Simulation summary

K5AuP2 (P63/mmc) by r2SCAN+rVV10 => distance to the next valence band 0.00 eV
pyrite-type copper disulfide (100)/rock-salt neodymium antimonide (100) interface by r2SCAN+rVV10 => work of separation 0.80 J/m², shortest distance across 2.49 Å, contact potential 1.31 eV
tetragonal Mg2TiO4, N_O center, site 8d at 0.26 0.48 0.98 by r2SCAN with HSE06 band edges (remark: further charges may be stable) => transition level above valence band (+3/+2) 1.15 eV, transition level below conduction band (+3/+2) 4.09 eV, transition level above valence band (+2/0) 1.73 eV, transition level below conduction band (+2/0) 3.50 eV, transition level above valence band (0/-1) 2.06 eV, transition level below conduction band (0/-1) 3.17 eV
SrPd2Zn3 (Cmcm), (100) facet by r2SCAN => adsorption energy of whole H2S in r2SCAN -0.57 eV